- HfTiS2Se2 in P-3m1, #164: rev-vdW-DF2 unit cell volume 129.9 Å³, number of formula units Z 1